Calculated properties

crystal & space group & system & theory & remark & result \\
\hline
monoclinic Ca5Zn2Bi5 & No. 12 & - & r²SCAN+rVV10 & - & reflectance at a wavelength of 450 nm 51 %; reflectance at a wavelength of 550 nm 49 %; reflectance at a wavelength of 633 nm 48 %; reflectance at a wavelength of 650 nm 48 % \\
monoclinic Zn4V2O9 & No. 4 & Vac_Zn, site 2a at 0.26 0.38 0.74, in the growth that favours it most & r²SCAN with HSE06 band edges & further charges may be stable & formation energy (charge +2, Fermi level at VBM) 2.56 eV; formation energy (charge +1, Fermi level at VBM) 3.39 eV; formation energy (charge 0, Fermi level at VBM) 4.03 eV; formation energy (charge -2, Fermi level at VBM) 6.17 eV \\
trigonal Ga2Sb2Te5 & No. 164 & - & r²SCAN+rVV10 & - & mass per unit volume 6.42 g/cc; formation energy ΔE_cp relative to the most competing phases 114 meV atom⁻¹; cohesive energy (E_coh) 2.81 eV per atom; density of states at the Fermi energy 0.37 per eV per atom \\
P-4m2 Ga2AsP(100) [zincblende (110)] on P-3m1 Er2O2Se(01-11) & - & - & r²SCAN+rVV10 with HSE06 band edges & 4f levels left out & hole barrier from Ga2AsP into Er2O2Se 0.93 eV; electron barrier from Er2O2Se into Ga2AsP -0.28 eV \\
Sc4CTe2Se & P2/m & - & r2SCAN & - & elastic tensor component C44 64.1 GPa; elastic tensor component C55 47.6 GPa; elastic tensor component C66 62.8 GPa; elastic tensor component C15 0.5 GPa; elastic tensor component C25 11.7 GPa; elastic tensor component C35 -2.8 GPa \\
Sc2Hf3N4 & P-3m1 & - & r2SCAN & - & percentage change in lattice constant a for a volume change of 1% 0.34; axial strain ε_c (%) at a volume strain of 1% 0.33 \\
C10H2Ag4O8 & P21/c & - & r²SCAN+rVV10 & - & band gap pressure coefficient -67.4 meV/GPa; calculated derivative of the band gap with respect to ln V 1.76 eV; calculated change in the smallest direct energy gap per unit volumetric strain 0.35 eV; bulk modulus 26.1 GPa \\
BaZn2GeSi & I4mm & - & r2SCAN & - & shear modulus G 45.3 GPa; Young's modulus 110 GPa; Poisson's ratio 0.21; mass per unit volume 5.84 g/cc; bulk modulus 63.6 GPa; universal elastic anisotropy index 0.20 \\
orthorhombic Ca2HfNb3Ir4 & No. 21 & - & MACE-MPA-0 (machine-learned potential) & - & polycrystalline shear modulus in the Voigt-Reuss-Hill approximation 38.67 GPa; isotropic Young's modulus in the Voigt–Reuss–Hill (VRH) scheme 104.8 GPa; Voigt-Reuss-Hill Poisson ratio ν_VRH 0.356; polycrystalline longitudinal elastic wave velocity v_l 4.104 km/s; transverse sound velocity v_t of the polycrystalline aggregate 1.942 km/s; elastic-constant Debye temperature T_D 235.2 K \\
a-Si17.5Al8.9B5Ti4.3O64.3 & - & - & r2SCAN & a learned potential made the glass & ε_s 5.880 \\
Fe2IrPt & P4/mmm & - & r2SCAN & - & imaginary part of the interband dielectric function at 0.5 eV 29; imaginary part of the interband dielectric function at 0.75 eV 26; imaginary part of the interband dielectric function at 1 eV 37; imaginary part of the interband dielectric function at 1.25 eV 47; imaginary part of the interband dielectric function at 1.5 eV 41; imaginary part of the interband dielectric function at 2 eV 42 \\
orthorhombic Y7Ni2Se2 & No. 44 & - & r2SCAN & - & shear modulus G 33.2 GPa; Young's modulus 84.9 GPa; Poisson's ratio 0.28; mass per unit volume 5.48 g/cc; bulk modulus 63.7 GPa; universal elastic anisotropy index 0.21 \\
Sr5CaSe6 & C2/m & (10-1) surface, ending in Sr5CaSe6 over Sr5CaSe6, from the bulk band edges & HSE06 & - & surface EA 2.02 eV \\
monoclinic AgAuZn4 & No. 12 & - & r2SCAN & - & ħω_p (intraband, unscreened) 8.70 eV; smallest eigenvalue of the unscreened plasma frequency tensor 8.62 eV; lowest plasmon energy ħω_pl 10.40 eV; Q_LSP (−ε′/ε″) at 633 nm 1.0; fraction of incident sunlight absorbed by an opaque specimen 21 %; T_lum (film thickness 10 nm) 19 % \\
triclinic C15H14N4O4 & No. 2 & - & r²SCAN+rVV10 & - & average Bader charge of C 0.11 e; average Bader charge of H 0.10 e; average Bader charge of O -0.50 e; average Bader charge of N -0.26 e \\
orthorhombic TaVFe & No. 74 & - & r2SCAN & - & DOS at the Fermi level (SOC included) 0.80 per eV per atom; cohesive energy with SOC 5.71 eV per atom \\
cubic Rb2NiSnBr6 & No. 225 & - & r²SCAN+U+rVV10 & - & total magnetic moment per atom 0.00 Bohr magnetons per atom \\
orthorhombic Yb3Pt2Ga9 & No. 71 & - & r2SCAN & - & volume 17.9 A^3/atom \\
monoclinic AlW5 & No. 12 & - & PBEsol & without LO-TO splitting & highest phonon wavenumber at q = 0 (without LO–TO splitting) 323 1/cm \\
triclinic ZnCrP2O7 & No. 2 & at 300 K & r²SCAN+U & - & a-axis κ_ph within one 100 nm crystallite 2.3 W m-1 K-1; b-axis lattice thermal conductivity of a single 100 nm grain 3.0 W m-1 K-1; lattice thermal conductivity along the c axis within a single 100 nm grain 1.9 W m-1 K-1 \\
triclinic LiGaMo2O8 & No. 2 & - & r2SCAN & - & elastic tensor component C24 -6.5 GPa; elastic tensor component C25 2.7 GPa; elastic tensor component C26 -14.9 GPa; elastic tensor component C34 6.2 GPa; elastic tensor component C35 16.6 GPa; elastic tensor component C36 -15.7 GPa \\
K3AgCl4 & Cmmm & on the lattice of K3NaCl4 & HSE06 & - & calculated band gap 4.57 eV \\
Sb10S3 & R-3m & - & r²SCAN+rVV10 & - & formation enthalpy -0.07 eV per atom \\
orthorhombic VCoP & No. 62 & - & r2SCAN & - & formation enthalpy -0.84 eV per atom \\